formula  symmetry  functional  remark  result
Gd(OH)2Br  P21/m  r2SCAN+rVV10  -  total magnetic moment 0.00 μB/formula unit
hexagonal TaCrN<sub>2</sub>  P6<sub>3</sub>/mmc  PBEsol  -  magnetic moment 0.00 μB/formula unit
tetragonal SnIn<sub>4</sub>Te<sub>3</sub>  I4/mcm  r2SCAN+rVV10  -  total spin moment per formula unit 0.00 μB
tetragonal Al<sub>4</sub>TaTi<sub>3</sub>  I4/mmm  PBE  -  total spin moment per formula unit 0.00 μB
YSc2Se3Cl3  Pmmn  r2SCAN+rVV10  -  magnetic moment 0.00 μB per formula unit
orthorhombic BiSrO<sub>2</sub>Br  Cmcm  r2SCAN+rVV10  -  magnetic moment 0.00 μB per formula unit
monoclinic ThLa<sub>2</sub>BaO<sub>6</sub>  P2<sub>1</sub>/m  r²SCAN  -  net magnetic moment 0.00 μB per formula unit
monoclinic TiFe<sub>2</sub>NiO<sub>6</sub>  Pc  r2SCAN+U  -  net magnetic moment 0.00 μB/formula unit
Ti2AlO  P63/mmc  r²SCAN  -  total magnetic moment 0.00 μB/formula unit
tetragonal MnCrV  I4mm  r²SCAN  -  net moment per formula unit 0.00 μB
orthorhombic FeP<sub>3</sub>N<sub>6</sub>  Ibam  r2SCAN+rVV10  -  net moment 0.00 μB/formula unit
Co3PdAl4  P4/mmm  r²SCAN  -  magnetic moment 0.00 μB/formula unit
Ti2ZnN  P63/mmc  r²SCAN  -  net magnetic moment 0.00 μB/formula unit
IBr  Cmcm  HSE06+D3  -  magnetic moment 0.00 μB/formula unit
trigonal Mg<sub>4</sub>Li<sub>2</sub>GeAs<sub>2</sub>  P-3m1  r²SCAN  -  magnetic moment 0.00 μB/formula unit
UAs  Fm-3m  PBEsol+SOC  another spin order may be lower  total magnetic moment 1.70 μB/formula unit